Calculated properties

| Compound | Symmetry | System | Method | Remark | Result |
|---|---|---|---|---|---|
| Cmc21 Sr2Nb2O7(010) on I4mm Pb2ZrTiO6(110) [perovskite (100)] | - | - | r2SCAN+rVV10 with HSE06 band edges | - | valence band offset Ev(Sr₂Nb₂O₇) − Ev(Pb₂ZrTiO₆) -1.87 eV |
| NaTl₂CrF₆ | Fm3̄m | - | r2SCAN+U | - | specific heat capacity at constant volume cV (T = 298 K) 0.369 J g⁻¹ K⁻¹ |
| HfWTi₂O₈ | C2/m | W_Ti⁰, 36-atom cell | r2SCAN meta-GGA | - | D(E) averaged from about 0.4 eV below to about 0.4 eV above EF 0.288 states/eV per atom; spin polarization near EF 74.01 %; cell spin magnetic moment 7.998 Bohr magnetons; maximum local spin moment 0.892 Bohr magnetons |
| VSi | P213 | on the lattice of CrSi | WC | - | D(E) averaged from about 0.2 eV below to about 0.2 eV above EF 0.448 states/eV per atom |
| Cs₂RhBr₄F₂ | I4/mmm | - | r2SCAN+rVV10 | - | local magnetic moment on Rh 0.58 Bohr magnetons; local magnetic moment on F 0.07 Bohr magnetons |
| HoCoC₂ | Amm2 | - | r2SCAN meta-GGA | - | mean imaginary part of the interband dielectric function from 800 to 2500 nm 16 |
| BaHo₂S₄ | Pnma | - | r2SCAN+rVV10 | - | compression modulus 68 GPa |
| Y₂Co₂Cu (011) surface | Immm | terminated by a half layer of Cu over Co | r2SCAN meta-GGA | - | surface relaxation Δz of the outer Cu atoms (relative to the slab center, outward positive) -0.29 Å |
| YZrIn₂ | Fm3̄m | - | TM | - | E_form -0.4 eV atom⁻¹ |
| AgOsOCl4 | P-1 | - | r2SCAN+rVV10 | - | EFG tensor eigenvalue Vzz for Ag -3.56 ×10²¹ V/m²; EFG tensor eigenvalue Vzz for O 1.71 ×10²¹ V/m²; EFG asymmetry (O) 0.20; modulus of the oxygen nuclear quadrupole coupling e²Qq/h 1.06 MHz; highest ν_NQR(O) 0.314 MHz |
| Tl3BSe3 | P21/m | - | r2SCAN + SOC | The undoped crystal's own electrons and holes change the coefficient by 10 μV/K or more up to 10¹⁸ per cm³ at 900 K, and the second set's often at heavier doping and lower temperature too. Those values hang on the gap, and on giving electrons and holes the same relaxation time. r2SCAN usually makes a gap too narrow. HSE06 gives these bands a gap of 1.10 eV | undoped Seebeck coefficient at 600 K in the density-of-states scattering model 76 uV/K; undoped Seebeck coefficient at 900 K in the density-of-states scattering model -12 uV/K |
| Sc2MgHf | P4/mmm | - | r2SCAN meta-GGA | - | worst-axis ρ0λ 74.3 ×10⁻¹⁶ Ω m² |
| CoTiF6 | R-3 | - | r2SCAN+U | - | hull distance 0.0 meV atom⁻¹; mass density 3.50 g cm⁻³ |
| Ba₄ZrAs₄ | P4₂/nmc | - | r2SCAN+rVV10 | - | hole effective mass in the ab plane 0.74 m₀; hole eff. mass (c direction) 1.1 m₀ |
| BaHOI | P6₃mc | at 1.5 GPa | r2SCAN meta-GGA | - | lowest Γ-point phonon frequency excluding acoustic modes (imaginary reported as negative) 19.70 cm-1; direction-averaged optical dielectric constant 3.283; mean long-wavelength refractive index 1.812; birefringence Δn (ne − no) 0.025 |
| PaFe₄P₁₂ | Im3̄ | - | HSE06 hybrid DFT | - | largest magnitude of the magnetisation integrated over one Pa-centred atomic sphere 0.88 Bohr magnetons |
| SrPt₇(SO₄)₈ | P1̄ | - | HSE06 hybrid DFT | - | cell volume per atom 15 Å3/atom |
| Ba₂CaB₂Se₄S₂ | P1̄ | - | HISS | - | cell volume per atom 26 Å3/atom |
| Pb₂GeO₄ | P1 | - | r2SCAN+rVV10 | - | direction-averaged hole mass mh (harmonic mean) 1.387 m₀ |
| Ag2ZnAlSe4 | I-4 | - | r2SCAN+rVV10 | - | imaginary part of the dielectric constant due to interband transitions at 0.5 eV 16; imaginary part of the dielectric constant due to interband transitions at 0.75 eV 5.1; imaginary part of the dielectric constant due to interband transitions at 1 eV 4.8; imaginary part of the dielectric constant due to interband transitions at 1.25 eV 5.0; imaginary part of the dielectric constant due to interband transitions at 1.5 eV 1.5; imaginary part of the dielectric constant due to interband transitions at 2 eV 0.84 |
| TiMo2NiP4 | P-3m1 | - | r2SCAN meta-GGA | - | modulus of rigidity (G) 114 GPa; Young modulus 284 GPa; negative ratio of transverse to axial strain 0.25; mass density 6.21 g cm⁻³; bulk modulus −V(∂P/∂V) 187 GPa; elastic anisotropy (universal index) 0.54 |
| SnGeSi2 | I-42d | - | r2SCAN meta-GGA | - | energy separation ΔE to the next valence band 0.00 eV |
| Co₃Ni | P6̄m2 | - | rSCAN | - | cell volume per atom 11 Å3/atom |
| BaSb2O6 | P-31m | electrons | HSE06 + SOC | - | thermoelectric power (TEP) at 600 K with doping of 1e+18 per cubic centimetre -477 uV/K; thermoelectric power (TEP) at 600 K with doping of 1e+19 per cubic centimetre -282 uV/K; thermoelectric power (TEP) at 600 K with doping of 1e+20 per cubic centimetre -113 uV/K |
| Eu5Pt2 | C2/c | - | r2SCAN meta-GGA | - | computed band gap 0.0 eV |
| Mg2TaN3 | Cmce | - | r2SCAN meta-GGA | - | mass density 5.946 g cm⁻³; average distance from each atom to its closest neighbor 1.961 Å; a 5.737 Å; b 10.69 Å; unit cell dimension c 9.895 Å; ⟨d⟩ from the Ta site to its 4 NNs 1.952 Å |
| YNiZn₃ | P2₁/m | - | r2SCAN meta-GGA | - | unscreened free-electron (Drude) plasma energy 4.45 eV; minimum Drude plasma frequency over polarization directions 3.78 eV; energy of the lowest plasmon mode 13.57 eV; −Re(ε)/Im(ε) at a wavelength of 633 nm 0.77; percentage of solar radiation absorbed by an opaque slab 31 %; visible light transmittance of a 10 nm film 31 % |
| Hf₃Ta₃N | Fd3̄m | - | r2SCAN meta-GGA | - | compression modulus 173 GPa |
| Y₃TaN₄ | Cmmm | - | r2SCAN meta-GGA | - | modulus of rigidity (G) 151 GPa; Young modulus 366 GPa |
| Pb₂InI₅ | I4/mcm | - | r2SCAN+rVV10 | - | vibrational free energy F_vib at T = 50 K 6 meV atom⁻¹; vibrational free energy F_vib at T = 100 K -8 meV atom⁻¹; vibrational free energy F_vib at T = 200 K -54 meV atom⁻¹; vibrational free energy F_vib at T = 298 K -111 meV atom⁻¹; vibrational free energy F_vib at T = 600 K -332 meV atom⁻¹; vibrational free energy F_vib at T = 1000 K -686 meV atom⁻¹ |
| spinel MgSc₂Se₄ | Fd3̄m | - | r2SCAN meta-GGA | - | root-mean-square displacement of Mg along one axis at 0 K 0.059 Å; root-mean-square displacement of Sc along one axis at 0 K 0.049 Å; root-mean-square displacement of Se along one axis at 0 K 0.043 Å |
| MnPtF6 | R-3 | - | r2SCAN+U | - | stiffness matrix element C15 -3.5 GPa |